crystal & space group & system & functional & Sommerfeld coefficient γ [mJ/(mol K²)] & experiment \\
\hline
Ta$_{2}$MoW$_{2}$CrN$_{6}$ & No. 12 & - & PBEsol+DMFT & 14.04 & - \\
TbTiSi & P4/nmm & (100) surface, 4.0 Å film & PBEsol+DMFT & 23.718 & - \\
intermetallic Pd$_{2}$Cu$_{3}$Au$_{3}$ & No. 10 & - & PBEsol+DMFT & 6.800 & - \\
ordered Mo$_{0.5}$W$_{1.5}$Ta & No. 123 & - & PBEsol+DMFT & 2.871 & - \\
intermetallic CaNb$_{2}$Pt$_{2}$ & No. 139 & - & PBEsol+DMFT & 11.820 & - \\
intermetallic TiIrRhPt & No. 47 & - & PBEsol+DMFT & 4.700 & - \\
intermetallic FePdAl$_{2}$ & No. 123 & - & PBEsol+DMFT & 2.536 & - \\
nickel nitride (Ni$_{3}$N) & No. 187 & constrained to the Mn$_{3}$N lattice & PBEsol+DMFT & 23.460 & - \\
MnFe3Si4 & R3 & +0.8% biaxial strain in the (0001) plane & PBEsol+DMFT & 29.528 & - \\
intermetallic Co$_{2}$Ni & No. 139 & (110) surface plane, 5.2 Å thin film & PBEsol+DMFT & 120.78 & - \\
intermetallic WRuNi$_{2}$ & No. 139 & - & PBEsol+DMFT & 11.040 & - \\
intermetallic Lu$_{2}$Ni$_{2}$In & - & (100) slab, ~7 Å thick & PBEsol+DMFT & 6.610 & - \\
MnB & Cmcm & +1.6% biaxial strain in the (010) plane & PBEsol+DMFT & 22.26 & unstrained MnB (Pnma): Sommerfeld coefficient 5.48 mJ/(mol K²) \\
intermetallic TiCrAl$_{6}$ & No. 123 & - & PBEsol+DMFT & 106.00 & - \\
ordered NbGa$_{0.5}$Al$_{1.5}$ & No. 166 & - & PBEsol+DMFT & 4.359 & - \\
intermetallic Ru$_{2}$AuAl$_{3}$ & No. 123 & (110) surface plane, 4.3 Å thin film & PBEsol+DMFT & 17.142 & - \\
intermetallic Co$_{8}$RhPt & No. 83 & - & PBEsol+DMFT & 148.2 & - \\
ruthenium aluminum silicide (Ru$_{3}$Al$_{2}$Si) & No. 65 & ε$_{biax}$ = +1.5% in the (100) plane & PBEsol+DMFT & 9.408 & - \\
titanium chromium carbide (Ti$_{2}$Cr$_{2}$C$_{3}$) & No. 12 & - & PBEsol+DMFT & 15.862 & - \\
intermetallic VMoNi$_{14}$ & No. 44 & - & PBEsol+DMFT & 41.82 & - \\
intermetallic BaLa$_{2}$Fe & No. 166 & - & PBEsol+DMFT & 11.824 & - \\
intermetallic Ni$_{5}$Cu$_{2}$Au$_{2}$ & No. 71 & - & PBEsol+DMFT & 74.043 & - \\
intermetallic Co$_{4}$PtCu$_{4}$ & No. 139 & - & PBEsol+DMFT & 179.73 & - \\
barium iron silicide (BaFe$_{2}$Si$_{2}$) & No. 139 & (101) surface plane, 3.8 Å thin film & PBEsol+DMFT & 94.80 & - \\
hafnium zirconium titanium telluride (HfZrTiTe$_{6}$) & No. 156 & - & PBEsol+DMFT & 6.156 & - \\
vanadium nitride (V$_{3}$N) & No. 187 & - & PBEsol+DMFT & 14.404 & - \\
intermetallic YNiCu & No. 51 & - & PBEsol+DMFT & 6.411 & - \\
intermetallic MgRuIrSn & No. 216 & - & PBEsol+DMFT & 3.060 & - \\
vanadium molybdenum phosphide (VMoP$_{2}$) & No. 164 & (10$\bar{1}$0) surface plane, 5.4 Å thin film & PBEsol+DMFT & 7.744 & - \\
intermetallic Ru$_{2}$Ir$_{9}$Co & No. 123 & ε$_{biax}$ = +2.4% in the (001) plane & PBEsol+DMFT & 32.50 & - \\
Zn$_{2}$SbTi$_{3}$O$_{8}$ & No. 166 & constrained to the Zn$_{2}$SbNi$_{3}$O$_{8}$ lattice & PBEsol+DMFT & 25.69 & - \\
strontium titanium oxide (Sr$_{2}$Ti$_{2}$O$_{5}$) & No. 123 & - & PBEsol+DMFT & 11.709 & - \\